DFT results

| compound | space group | system | method | remark | result |
|---|---|---|---|---|---|
| monolayer Bi2Se3 on TiC(100) | - | - | r2SCAN+rVV10 with HSE06 band edges | this method failed a lab check: a barrier's change between two contacts, against spectra | Schottky barrier height for holes 1.63 eV |
| Na4 Np1 O5 | I4/m | - | r2SCAN+U | - | average QTAIM charge of Na 0.87 e; average QTAIM charge of Np 2.73 e; average QTAIM charge of O -1.24 e |
| C12H12AlCl2N | P2_1 | - | r2SCAN+rVV10 | - | magnitude of C_Q(Al) 15.1 MHz; position of the highest-frequency peak in the aluminum NQR spectrum 4.43 MHz |
| O12 Sc2 Se4 Sr1 | P-1 | O vacancy, most favourable growth environment for this defect, position 2i, (x, y, z) = (0.15, 0.65, 0.9) | r2SCAN with HSE06 band edges | further charges may be stable | ΔH_f (E_F = E_VBM + E_g/2) 1.93 eV |
| O9 P2 Ti2 | P-1 | substitutional Ga impurity at the Ti site, 2i position, fractional coordinates 0.14, 0.38, 0.31 | r2SCAN with HSE06 band edges | further charges may be stable | (0/-) defect level above the top of the valence band 1.68 eV; (0/-) defect level below the bottom of the conduction band 3.12 eV |
| C1 N1 Ti2 | P4/mmm | Si at infinite dilution | DFT (r2SCAN) | it replaces Ti; with a chemical potential of -2.06 eV for the replaced atom | heat of solution ΔH_sol from the pure element 2.00 eV |
| K6Si2O7 | P21/c | at 300 K | DFT (r2SCAN) | - | 3rd-order/2nd-order force ratio in percent for thermal displacements with classical statistics 18 |
| Ag1 Cr1 S4 Zr1 | Cm | - | hybrid DFT (HSE06) | - | calculated E_g^dir 1.61 eV |
| LiAcPt2Ge2 | P-3m1 | - | DFT (r2SCAN) | - | real permittivity ε′ at 633 nm -3.0; imaginary dielectric function ε_2(633 nm) 14 |
| In2AlP3 | C2/m | +1.5% biaxial strain in the (001) plane | DFT-PBEsol | - | average volume per atom 19.3 Å³ per atom |
| BaSr(CO3)2 | C2/c | holes | r2SCAN+SOC | - | maximum PF/τ at room temperature 11 ×10¹⁰ W/(m K² s); maximum PF/τ at 600 K 16 ×10¹⁰ W/(m K² s); maximum PF/τ at 900 K 18 ×10¹⁰ W/(m K² s) |
| amorphous 79.8HfO2·12.4Al2O3·7.9TiO2 | - | - | r2SCAN+rVV10 | a learned potential made the glass | average Al Born effective charge Z* 2.99 e; average Hf Born effective charge Z* 4.96 e; average O Born effective charge Z* -2.39 e; average Ti Born effective charge Z* 4.62 e |
| C15H11BrO3S | P-1 | - | r2SCAN+rVV10 | - | Bader volume averaged over C sites 10.5 Å³; Bader volume averaged over H sites 6.5 Å³; Bader volume averaged over O sites 16.8 Å³; Bader volume averaged over S sites 6.7 Å³; Bader volume averaged over Br sites 32.7 Å³ |
| HfZr2 | P6/mmm | - | rev-vdW-DF2 | - | average volume per atom 22.4 Å³ per atom |
| NiSi on InAs(001) | - | - | r2SCAN with HSE06 band edges | this method failed a lab check: a barrier's change between two contacts on one III–V crystal; this method failed a lab check: a barrier's change between two nitrides or other such compounds on Si or Ge | Schottky barrier height for electrons -0.348 eV; Schottky barrier height for holes 0.598 eV |
| Se4 V1 | C2/c | T/K = 300 | r2SCAN+rVV10 | - | κ-weighted median phonon group velocity for transport along the most conductive direction 2.3 km/s; median lifetime of heat-carrying phonons along the direction of highest thermal conductivity 14 ps |
| O4 Sb1 Y1 | C2/c | - | DFT (r2SCAN) | - | Bader volume averaged over Y sites 12.1 Å³; Bader volume averaged over Sb sites 9.5 Å³; Bader volume averaged over O sites 13.2 Å³ |
| B6 O16 Pb3 Si2 | P-1 | - | DFT (r2SCAN) | - | energy above the convex hull 2 meV per atom; cohesion energy 6.16 eV per atom; theoretical density 5.63 g/cm^3; formation enthalpy with spin-orbit coupling -2.402 eV per atom |
| Ca1 Cl5 In1 Mn1 | C2/c | - | r2SCAN+U+rVV10 | - | enthalpy of formation -1.82 eV per atom |
| Ba1 N10 Si7 | Pc | antisite N on the Si sublattice, Wyckoff site 2a, x = 0.42, y = 0.03, z = 0.34 | DD-RSH-CAM | further charges may be stable | (2-/3-) defect level above the top of the valence band 4.17 eV; (2-/3-) defect level below the bottom of the conduction band 2.14 eV |
| Fe1 Hf2 In1 | P4/mmm | - | DFT (r2SCAN) | - | electronic density of states near the Fermi level (within about 0.2 eV) 0.785 states/eV per atom |
| As1 Mg2 N3 | Cmc2_1 | (1 1 0) face, terminated by N over MgAsN, from the bulk band edges | DFT (r2SCAN) | - | surface ionisation energy 5.86 eV |
| Ca1 Co2 Mg1 Si2 | P-3m1 | 3 GPa | DFT (r2SCAN) | - | electronic density of states near the Fermi level (within about 0.2 eV) 0.323 states/eV per atom; spin polarization near E_F 29.68 %; maximum atom-resolved spin moment 0.594 μB |
| Nb1 Rh4 Sc3 | P4/mmm | - | DFT (r2SCAN) | - | enthalpy of formation -0.86 eV per atom |
| Li3CuTe2 | Ibam | - | DFT (r2SCAN) | - | calculated E_g^dir 2.46 eV; calculated SOC-corrected band gap 2.09 eV |
| Cr1 O8 Se2 Tl1 | P-3 | - | DFT (r2SCAN) | - | effective mass of holes in the a–b plane 15 mₑ |
| Ag1 Au4 V1 | Pmmm | - | DFT (r2SCAN) | - | principal EFG component V_zz at the V site -0.86 ×10²¹ V/m²; magnitude of C_Q(V) 1.08 MHz; position of the highest-frequency peak in the vanadium NQR spectrum 0.208 MHz; principal EFG component V_zz at the Ag site 1.27 ×10²¹ V/m²; EFG asymmetry (Ag) 0.99 |
| Cu1 Ga1 Mn1 Te4 | P4_122 | - | r2SCAN+rVV10 | - | Bader volume averaged over Cu sites 16.8 Å³; Bader volume averaged over Mn sites 12.4 Å³; Bader volume averaged over Ga sites 14.7 Å³; Bader volume averaged over Te sites 33.8 Å³ |
| Ga1 Ge1 Ir2 Sr2 | P4mm | - | vdW-DF3-opt1 | - | average volume per atom 22.5 Å³ per atom |
| Cr3 O8 Tl1 | C2/m | - | r2SCAN+U | - | theoretical density 4.44 g/cm^3; energy relative to competing phases -12 meV per atom |
| Ag2 Be1 S4 Sn1 | I-42m | - | r2SCAN+SOC | The undoped crystal's own electrons and holes change the coefficient by 10 μV/K or more up to 10¹⁹ per cm³ at 900 K, and the second set's often at heavier doping and lower temperature too. Those values, of which some even have their sign reversed, hang on the gap, and on giving electrons and holes the same relaxation time. r2SCAN usually makes a gap too narrow. HSE06 gives these bands a gap of 1.45 eV | intrinsic S_aa(600 K) -473 μV K⁻¹; intrinsic S_aa(900 K) -334 μV K⁻¹; Seebeck tensor component S_cc at 600 K without doping -267 μV K⁻¹; Seebeck tensor component S_cc at 900 K without doping -193 μV K⁻¹ |
| Ga1 Mn1 V1 | I4mm | - | DFT (r2SCAN) | - | magnetisation μ_0M 0.27 T; spin polarization P at the Fermi energy 40 % |